DFT results

1. ordered Ba0.5Sr0.5Te2 (#125): r²SCAN+rVV10 shear modulus 20.5 GPa, elastic modulus 51.4 GPa, Poisson's ratio ν 0.26, density ρ 5.58 g/cm³, hydrostatic bulk modulus 34.8 GPa, Ranganathan–Ostoja-Starzewski anisotropy index 0.83